{"compound": "rhombohedral As2Te2S", "space_group": "No. 166", "system": "CB electrons", "method": "HSE06 + spin-orbit coupling", "maximum PF/τ at 300 K with a Seebeck coefficient of at least 100 μV/K in magnitude [×10¹⁰ W/(m K² s)]": 2.8}
{"compound": "tetragonal Tl2TiI2Br4", "space_group": "No. 139", "method": "r2SCAN+rVV10 shifted to the HSE06 gap", "computed onset energy in excess of the band gap E_g [eV]": 0.30, "E_onset (direct absorption, α = 10/μm) [eV]": 2.46, "coefficient of direct absorption for 589 nm light [per μm]": 0.090, "ideal PCE at 0.5 μm absorber thickness (direct transitions only) [%]": 16.0}
{"compound": "trigonal GeSiO4", "space_group": "No. 152", "system": "at 300 K", "method": "r²SCAN", "phonon thermal conductivity [W/mK]": 5.9, "lattice thermal conductivity κ_pure of isotopically pure material [W/mK]": 6.0, "lattice thermal conductivity κ_L for 100 nm grains [W/mK]": 3.9, "lattice thermal diffusivity [mm²/s]": 2.9, "C_V/V [MJ/(m³ K)]": 2.05, "heat-capacity-weighted anharmonic linewidth (% of frequency)": 1.7}
{"compound": "orthorhombic SrAl2S4 (strontium aluminum sulfide)", "space_group": "No. 70", "method": "r2SCAN+U, at the ground state's structure", "estimated energy separation from the Ce³⁺ 5d state to the conduction band minimum [eV]": 1.70}
{"compound": "tetragonal GdPt2Si2 (gadolinium platinum silicide)", "space_group": "No. 129", "system": "(100) surface, 6.3 Å film", "method": "r²SCAN", "vacuum work function [eV]": 4.36}
{"compound": "rock-salt HgO", "method": "rev-vdW-DF2", "v_t (polycrystal) [km/s]": 1.022, "elastic Debye temperature θ_D [K]": 141.7}
{"compound": "TmAgSi", "space_group": "P-62m", "method": "r²SCAN", "ρ_calc [g cm⁻³]": 8.79, "energy relative to the most stable decomposition products [meV per atom]": -41, "density of states at the Fermi level [per eV per atom]": 0.13}
{"compound": "ε-Ti2N", "space_group": "No. 136", "method": "r²SCAN", "G [GPa]": 123, "Young's modulus E [GPa]": 310}
{"compound": "orthorhombic Mg-V-Rh compound Mg2VRh3", "space_group": "No. 65", "method": "r²SCAN", "free-carrier plasma frequency [eV]": 2.38, "rms electron group velocity at E_F [×10⁵ m/s]": 3.37, "product of electrical resistivity ρ and carrier mean free path λ [×10⁻¹⁶ Ω m²]": 33.0, "smallest intraband plasma frequency [eV]": 2.26, "maximum plasma frequency [eV]": 2.51, "ρλ product along the best axis [×10⁻¹⁶ Ω m²]": 30.0}
{"compound": "LaMoN3", "space_group": "Pm", "method": "r2SCAN + spin-orbit coupling", "E_g (r2SCAN+SOC) [eV]": 0.48}
{"compound": "amorphous HfO2-TiO2-SiO2 (23 mol% TiO2 and 7 mol% SiO2, balance HfO2)", "method": "r²SCAN", "remark": "a learned potential made the glass", "static relative permittivity": 19.8}
{"compound": "Ba2CuGa", "space_group": "R3m", "system": "(0001) surface", "method": "r²SCAN", "r2SCAN molecular adsorption energy of NH3 [eV]": -0.47}
{"compound": "monoclinic Hg2SICl", "space_group": "No. 12", "method": "r2SCAN + spin-orbit coupling", "E_g (r2SCAN+SOC) [eV]": 1.42}
{"compound": "orthorhombic CdBeS2 (cadmium beryllium sulfide)", "space_group": "No. 26", "method": "r²SCAN", "hole effective mass along a [m₀]": 0.33, "b-axis hole effective mass [m₀]": 2.3, "c-axis hole mass m_h,c [m₀]": 2.4}
{"compound": "rhombohedral Sn3GeSi", "space_group": "No. 160", "method": "HSE06", "mean atomic volume [Å^3/atom]": 29.3}
{"compound": "Hf6RuZn5", "space_group": "Cmmm", "method": "r²SCAN", "free-carrier plasma frequency [eV]": 1.56, "rms electron group velocity at E_F [×10⁵ m/s]": 2.91, "product of electrical resistivity ρ and carrier mean free path λ [×10⁻¹⁶ Ω m²]": 62.4, "smallest intraband plasma frequency [eV]": 1.21, "maximum plasma frequency [eV]": 1.72, "ρλ product along the best axis [×10⁻¹⁶ Ω m²]": 51.6}
{"compound": "triclinic AgV2O6 (silver vanadium oxide)", "space_group": "No. 2", "system": "at 600 K", "method": "r²SCAN", "cubic anharmonicity of the forces at classical thermal amplitudes as a percentage of the harmonic term": 22, "4ph percentage of the scattering rate of heat-carrying modes": 14, "percentage of κ_lat carried by phonon coherences": 20}
{"compound": "trigonal Ba3BiPu2O9 (barium bismuth plutonium oxide)", "space_group": "No. 164", "method": "r²SCAN", "electron DOS effective mass [m₀]": 14, "N_C (300 K) [cm⁻³]": 1.3e+21, "E(next same-spin CB) − E(lowest CB) [eV]": 0.63, "energy of the opposite-spin conduction band minimum above the CBM [eV]": 0.79, "hole effective mass [m₀]": 11, "valence-band density-of-states effective mass [m₀]": 7.5}
{"compound": "Cs2CaZn2S4", "space_group": "C2/m", "method": "r2SCAN+SOC", "computed band gap [eV]": 3.08}
{"compound": "monoclinic Cu2SiS3 (010)/cubic barium zirconate (110)", "method": "r2SCAN+rVV10", "work per unit area to separate the interface into two free surfaces [J/m²]": 1.35, "shortest interatomic distance across the interface [Å]": 1.64, "interface dipole (ID) [eV]": 1.96}
{"compound": "tetragonal CuGa5Te8 (copper gallium telluride)", "space_group": "No. 111", "method": "r²SCAN", "ε_STH − ε_VBM [eV]": 0.09, "self-trapped hole (STH) binding energy [eV]": 0.028}
{"compound": "tetragonal Ni9Al2As (nickel aluminum arsenide)", "space_group": "No. 123", "method": "r²SCAN", "maximum sphere-projected spin moment [μ_B]": 0.35}
{"compound": "Ga0.5625Al0.4375N/Ga0.9375Al0.0625N heterojunction, pseudomorphic on GaN(0001)", "method": "HSE06 + spin-orbit coupling", "conduction band offset of Ga0.9375Al0.0625N with respect to Ga0.5625Al0.4375N [eV]": -0.422, "computed bandgap of Ga0.5625Al0.4375N [eV]": 4.00, "computed bandgap of Ga0.9375Al0.0625N [eV]": 3.35}
{"compound": "Hf8Ga4N", "space_group": "P4/mmm", "method": "r²SCAN", "G [GPa]": 60, "Young's modulus E [GPa]": 156}